Computed values

## Sc$_6$WO$_{12}$ in R$\bar{3}$
DFT (r2SCAN) results
vibrational entropy (50 K): 13 J/(mol K)
vibrational entropy (100 K): 63 J/(mol K)
vibrational entropy (200 K): 200 J/(mol K)
vibrational entropy (298 K): 325 J/(mol K)
vibrational entropy (600 K): 606 J/(mol K)
vibrational entropy (1000 K): 836 J/(mol K)
expt.: standard entropy = 351 J/(mol K)

## zinc-blende copper(I) iodide (CuI), at a pressure of 1 GPa
PET-OMAD-S (machine-learned potential) results
mean linear thermal expansion coefficient at 300 K: 9.621 10⁻⁶/K
mean Grüneisen parameter at 300 K: 1.000
heat capacity at constant pressure at 300 K: 48.88 J/(mol K)
entropy at 298.15 K: 88.72 J/(mol K)
expt.: CuI (F-43m) at ambient pressure: linear thermal expansion coefficient = 19.2 10⁻⁶/K, heat capacity = 54.06 J/(mol K) (298.15 K), standard entropy = 96.7 J/(mol K) (298 K)

## Sc$_2$BiSb in R$\bar{3}$m
r2SCAN+rVV10 results
energy above hull: 7 meV/atom
cohesive energy: 4.44 eV/atom
states at Fermi level: 0.15 per eV per atom
unenhanced Sommerfeld coefficient: 1.44 mJ/(mol K²)
density: 6.73 g/cm³
formation energy with spin-orbit coupling: -0.988 eV/atom

## SrY$_8$ in Fmmm
DFT (r2SCAN) results
energy above hull: 115 meV/atom
cohesive energy: 3.75 eV/atom
states at Fermi level: 1.06 per eV per atom
unenhanced Sommerfeld coefficient: 22.50 mJ/(mol K²)
density: 4.18 g/cm³

## Gd$_3$IrGa$_2$AlGe$_2$ in Amm2
DFT (r2SCAN) results
energy above hull: 9 meV/atom
cohesive energy: 4.91 eV/atom
states at Fermi level: 0.23 per eV per atom
unenhanced Sommerfeld coefficient: 4.77 mJ/(mol K²)
density: 8.99 g/cm³
formation energy with spin-orbit coupling: -0.884 eV/atom

## Ce$_5$Si$_4$ in P4$_1$2$_1$2
DFT (r2SCAN) results
energy above hull: 0.0 meV/atom
cohesive energy: 4.99 eV/atom
states at Fermi level: 1.30 per eV per atom
unenhanced Sommerfeld coefficient: 27.54 mJ/(mol K²)
density: 5.72 g/cm³
expt.: density = 5.707 g/cm³ (X-ray)

## BaCaCu$_4$O$_6$ in Pmm2
PBEsol+DMFT results
electronic heat capacity coefficient γ: 13.93 mJ/(mol K²)

## Ta$_8$Ru in I4/mmm
DFT (r2SCAN) results
energy above hull: 8 meV/atom
cohesive energy: 7.92 eV/atom
states at Fermi level: 0.93 per eV per atom
unenhanced Sommerfeld coefficient: 19.62 mJ/(mol K²)
density: 16.38 g/cm³
formation energy with spin-orbit coupling: -0.152 eV/atom